According to GGA-PBEsol, orthorhombic Mg2LaY2 (space group Cmcm, orthorhombic) has a unit cell volume (Z = 4) of 573.6 Å³.
According to r²SCAN, SnSi5 (space group P-3m1) has a unit cell volume (12 atoms) of 264.5 Å³ and a volume per atom of 22.04 Å³.
At the PET-OMat-S (machine-learned potential) level, orthorhombic W2Mo2CrC5 (space group Amm2, orthorhombic) shows a unit cell volume of 201.4 Å³ and a number of formula units Z of 2.
At the GGA-PBEsol level, hexagonal Au2AgGe (space group P-6m2, hexagonal) (remark: doubtful) shows a unit cell volume (4 atoms) of 77.35 Å³.